antiperovskite Sc3InC (#221) was studied in DFT-PBEsol, where its unit cell volume equals 91.48 Å³ and its number of formula units Z equals 1.